First-principles data

At the DFT-r2SCAN level, tetragonal YRhBN (P4/nmm, No. 129) shows an abs. cross section per particle volume (small sphere in water, 400–700 nm) of 18 μm²/μm³ and an abs. cross section per particle volume (small sphere in water, 700–1350 nm) of 8.6 μm²/μm³. According to DFT-r2SCAN, Co4Au2Si7 (C2/m) has an abs. cross section per particle volume (small sphere in water, 400–700 nm) of 14 μm²/μm³ and an abs. cross section per particle volume (small sphere in water, 700–1350 nm) of 5.9 μm²/μm³. According to DFT-r2SCAN, orthorhombic CaCo2B6 (Immm, No. 71) has an abs. cross section per particle volume (small sphere in water, 400–700 nm) of 17 μm²/μm³ and an abs. cross section per particle volume (small sphere in water, 700–1350 nm) of 4.6 μm²/μm³. According to DFT-r2SCAN, tetragonal Pd5PtAs (P4/mmm, No. 123) has an abs. cross section per particle volume (small sphere in water, 400–700 nm) of 17 μm²/μm³ and an abs. cross section per particle volume (small sphere in water, 700–1350 nm) of 4.6 μm²/μm³. At the DFT-r2SCAN level, Sc2NiAl (P4/mmm) shows an abs. cross section per particle volume (small sphere in water, 400–700 nm) of 15 μm²/μm³ and an abs. cross section per particle volume (small sphere in water, 700–1350 nm) of 7.7 μm²/μm³. At the DFT-r2SCAN level, tetragonal LaPt2GaAl (I-4m2, No. 119) shows an abs. cross section per particle volume (small sphere in water, 400–700 nm) of 24 μm²/μm³ and an abs. cross section per particle volume (small sphere in water, 700–1350 nm) of 4.8 μm²/μm³. At the DFT-r2SCAN level, tetragonal ScIr3Al2 (P4/mmm, No. 123) shows an abs. cross section per particle volume (small sphere in water, 400–700 nm) of 15 μm²/μm³ and an abs. cross section per particle volume (small sphere in water, 700–1350 nm) of 5.8 μm²/μm³. At the DFT-r2SCAN level, hexagonal Ti3Ir2Au3 (P-62m, No. 189) shows an abs. cross section per particle volume (small sphere in water, 400–700 nm) of 11 μm²/μm³ and an abs. cross section per particle volume (small sphere in water, 700–1350 nm) of 4.3 μm²/μm³. At the DFT-r2SCAN level, tetragonal YRu2P2 (I4/mmm, No. 139) shows an abs. cross section per particle volume (small sphere in water, 400–700 nm) of 16 μm²/μm³ and an abs. cross section per particle volume (small sphere in water, 700–1350 nm) of 5.9 μm²/μm³. At the DFT-r2SCAN level, orthorhombic SrLaAg4 (Immm, No. 71) shows an abs. cross section per particle volume (small sphere in water, 400–700 nm) of 36 μm²/μm³ and an abs. cross section per particle volume (small sphere in water, 700–1350 nm) of 6.0 μm²/μm³. According to DFT-r2SCAN, orthorhombic Ca4PdGe3 (Pmm2, No. 25) has an abs. cross section per particle volume (small sphere in water, 400–700 nm) of 17 μm²/μm³ and an abs. cross section per particle volume (small sphere in water, 700–1350 nm) of 7.4 μm²/μm³. At the DFT-r2SCAN level, tetragonal YAg6Si2 (P4/mmm, No. 123) shows an abs. cross section per particle volume (small sphere in water, 400–700 nm) of 24 μm²/μm³ and an abs. cross section per particle volume (small sphere in water, 700–1350 nm) of 4.7 μm²/μm³. According to DFT-r2SCAN, Sc3AsP2 (Pnma) has an abs. cross section per particle volume (small sphere in water, 400–700 nm) of 13 μm²/μm³ and an abs. cross section per particle volume (small sphere in water, 700–1350 nm) of 3.8 μm²/μm³. According to DFT-r2SCAN, La2Sc2Ge2O (I4/mmm) has an abs. cross section per particle volume (small sphere in water, 400–700 nm) of 15 μm²/μm³ and an abs. cross section per particle volume (small sphere in water, 700–1350 nm) of 5.5 μm²/μm³. At the DFT-r2SCAN level, tetragonal ScAuGa2 (P4/mmm, No. 123) shows an abs. cross section per particle volume (small sphere in water, 400–700 nm) of 13 μm²/μm³ and an abs. cross section per particle volume (small sphere in water, 700–1350 nm) of 5.2 μm²/μm³. At the DFT-r2SCAN level, orthorhombic MgZn10Ga2 (Fmmm, No. 69) shows an abs. cross section per particle volume (small sphere in water, 400–700 nm) of 5.0 μm²/μm³ and an abs. cross section per particle volume (small sphere in water, 700–1350 nm) of 1.3 μm²/μm³. At the DFT-r2SCAN level, orthorhombic Hf3Cu2Ge3 (Cmcm, No. 63) shows an abs. cross section per particle volume (small sphere in water, 400–700 nm) of 13 μm²/μm³ and an abs. cross section per particle volume (small sphere in water, 700–1350 nm) of 5.0 μm²/μm³. At the DFT-r2SCAN level, monoclinic La2Y2Mg (C2/m, No. 12) shows an abs. cross section per particle volume (small sphere in water, 400–700 nm) of 18 μm²/μm³ and an abs. cross section per particle volume (small sphere in water, 700–1350 nm) of 4.3 μm²/μm³. According to DFT-r2SCAN, trigonal SrCaAl2Si2 (P-3m1, No. 164) has an abs. cross section per particle volume (small sphere in water, 400–700 nm) of 11 μm²/μm³ and an abs. cross section per particle volume (small sphere in water, 700–1350 nm) of 13 μm²/μm³. According to DFT-r2SCAN, CaAu2InGa (P4/nmm) has an abs. cross section per particle volume (small sphere in water, 400–700 nm) of 28 μm²/μm³ and an abs. cross section per particle volume (small sphere in water, 700–1350 nm) of 3.7 μm²/μm³. According to DFT-r2SCAN, tetragonal SrPd8Zn4 (I4/mmm, No. 139) has an abs. cross section per particle volume (small sphere in water, 400–700 nm) of 18 μm²/μm³ and an abs. cross section per particle volume (small sphere in water, 700–1350 nm) of 6.1 μm²/μm³. According to r²SCAN+rVV10, BiSc3Te2 (I4/mmm) has an abs. cross section per particle volume (small sphere in water, 400–700 nm) of 14 μm²/μm³ and an abs. cross section per particle volume (small sphere in water, 700–1350 nm) of 14 μm²/μm³. According to DFT-r2SCAN, tetragonal Y2Pt5Cu2Ga (P4/mbm, No. 127) has an abs. cross section per particle volume (small sphere in water, 400–700 nm) of 16 μm²/μm³ and an abs. cross section per particle volume (small sphere in water, 700–1350 nm) of 4.0 μm²/μm³. According to DFT-r2SCAN, tetragonal Pd7InSi2 (I4/mmm, No. 139) has an abs. cross section per particle volume (small sphere in water, 400–700 nm) of 19 μm²/μm³ and an abs. cross section per particle volume (small sphere in water, 700–1350 nm) of 5.2 μm²/μm³.